crystal & symmetry & method & result \\
\hline
AsSeI & P21/m, no. 11 & MACE-MPA-0+D3(BJ) (machine-learned potential) & cell volume V (6 atoms) 178.1 Å³; volume per atom 29.68 Å³ \\
Pt9Te7 & R3m, no. 160 & r²SCAN+rVV10 & cell volume V (hexagonal axes) 1027 Å³; number of atoms in the cell 48 \\